NbRh2 (Fd-3m, cubic) / r2SCAN meta-GGA / isotropic Poisson ratio (VRH) 0.321 / polycrystalline P-wave velocity 6.056 km s⁻¹ / speed of sound (shear waves, polycrystal) 3.112 km s⁻¹ / Debye temperature ΘD from the average sound velocity 416.8 K
CTe2 (Cmce), at 4 GPa / rVV10 (remark: doubtful) / isotropic Poisson ratio (VRH) 0.279
LaCuO3 (Pm-3m) / DFT (PBEsol) / isotropic Poisson ratio (VRH) 0.295 / polycrystalline P-wave velocity 6.506 km s⁻¹ / speed of sound (shear waves, polycrystal) 3.509 km s⁻¹ / Debye temperature ΘD from the average sound velocity 521.9 K